formula; symmetry; theory; remark; result
AgCuS; Cmcm; r2SCAN + SOC; The undoped crystal's own electrons and holes change the coefficient by 10 μV/K or more up to 10¹⁹ per cm³ at 600 K and up to 10²⁰ at 900 K, and the second set's often at heavier doping and lower temperature too. Those values, of which some even have their sign reversed, hang on the gap, and on giving electrons and holes the same relaxation time. r2SCAN usually makes a gap too narrow. HSE06 gives these bands a gap of 1.04 eV; "undoped c-axis Seebeck coefficient at room temperature -636 μV K⁻¹; undoped c-axis Seebeck coefficient at 600 K -447 μV K⁻¹; undoped c-axis Seebeck coefficient at 900 K -380 μV K⁻¹"
BaTeS2; Imm2; HSE06 + SOC; -; "Seebeck coefficient Sa of the undoped material at 900 K 538 μV K⁻¹; intrinsic Seebeck coefficient along the b axis at 900 K 223 μV K⁻¹; undoped c-axis Seebeck coefficient at 900 K -522 μV K⁻¹"